DFT results

CuGaBrCl₃ (P1, No. 1), T/K = 300 by r²SCAN+rVV10 => cubic anharmonic force as a percentage of the harmonic force at classical thermal displacements 23, percent of heat-carrying phonon scattering due to four-phonon processes 23, Wigner coherence term as a percentage of total κL 12
Si₂Te (Cmcm, No. 63), T/K = 300 by r²SCAN+rVV10 => cubic anharmonic force as a percentage of the harmonic force at classical thermal displacements 16, percent of heat-carrying phonon scattering due to four-phonon processes 12, Wigner coherence term as a percentage of total κL 0.00
NiZrTeO₆ (P3̄1c, No. 163), T/K = 600 by r²SCAN+U => cubic anharmonic force as a percentage of the harmonic force at classical thermal displacements 19, percent of heat-carrying phonon scattering due to four-phonon processes 13, Wigner coherence term as a percentage of total κL 20
AuSeO₃ (P1̄, No. 2), T/K = 600 by r²SCAN+rVV10 => cubic anharmonic force as a percentage of the harmonic force at classical thermal displacements 22, percent of heat-carrying phonon scattering due to four-phonon processes 23, Wigner coherence term as a percentage of total κL 18
Sr₂V₂O₇ (strontium vanadium oxide) (C2/m, No. 12), T/K = 300 by DFT-r2SCAN => cubic anharmonic force as a percentage of the harmonic force at classical thermal displacements 15
Ba3SeS2 (P-3m1), at 300 K by r²SCAN+rVV10 => cubic anharmonic force as a percentage of the harmonic force at classical thermal displacements 20, percent of heat-carrying phonon scattering due to four-phonon processes 8, Wigner coherence term as a percentage of total κL 2
Sr₂MgP₂ (strontium magnesium phosphide) (Cmc2₁, No. 36), T/K = 600 by r²SCAN+rVV10 => cubic anharmonic force as a percentage of the harmonic force at classical thermal displacements 23, percent of heat-carrying phonon scattering due to four-phonon processes 8, Wigner coherence term as a percentage of total κL 10
Cu₂MgSiSeS₃ (Cm, No. 8), T/K = 600 by DFT-r2SCAN => cubic anharmonic force as a percentage of the harmonic force at classical thermal displacements 29, percent of heat-carrying phonon scattering due to four-phonon processes 22, Wigner coherence term as a percentage of total κL 9
2H-MoSeS, T/K = 600 by r²SCAN+rVV10 => cubic anharmonic force as a percentage of the harmonic force at classical thermal displacements 16, percent of heat-carrying phonon scattering due to four-phonon processes 4, Wigner coherence term as a percentage of total κL 0.00
MoPO₄ (Cmcm, No. 63), T/K = 300 by r²SCAN+U => cubic anharmonic force as a percentage of the harmonic force at classical thermal displacements 13, percent of heat-carrying phonon scattering due to four-phonon processes 5, Wigner coherence term as a percentage of total κL 1
AgIrTeO₆ (P3̄1c, No. 163), T/K = 600 by DFT-r2SCAN => cubic anharmonic force as a percentage of the harmonic force at classical thermal displacements 21, percent of heat-carrying phonon scattering due to four-phonon processes 19, Wigner coherence term as a percentage of total κL 11
TiPN₃ (Amm2, No. 38), T/K = 600 by DFT-r2SCAN => cubic anharmonic force as a percentage of the harmonic force at classical thermal displacements 17, percent of heat-carrying phonon scattering due to four-phonon processes 19, Wigner coherence term as a percentage of total κL 7
ErSF (P4/nmm, No. 129), T/K = 300 by DFT-r2SCAN => cubic anharmonic force as a percentage of the harmonic force at classical thermal displacements 13, percent of heat-carrying phonon scattering due to four-phonon processes 6, Wigner coherence term as a percentage of total κL 4
RbNaS (rubidium sodium sulfide) (P4/nmm, No. 129), T/K = 300 by r²SCAN+rVV10 => cubic anharmonic force as a percentage of the harmonic force at classical thermal displacements 24, percent of heat-carrying phonon scattering due to four-phonon processes 12, Wigner coherence term as a percentage of total κL 5
Ga₄SnO₇ (gallium tin oxide) (Pmn2₁, No. 31), T/K = 600 by DFT-r2SCAN => cubic anharmonic force as a percentage of the harmonic force at classical thermal displacements 24, percent of heat-carrying phonon scattering due to four-phonon processes 32, Wigner coherence term as a percentage of total κL 25
SrGa₄O₇ (strontium gallium oxide) (C2/c, No. 15), T/K = 600 by DFT-r2SCAN => cubic anharmonic force as a percentage of the harmonic force at classical thermal displacements 23, percent of heat-carrying phonon scattering due to four-phonon processes 21, Wigner coherence term as a percentage of total κL 23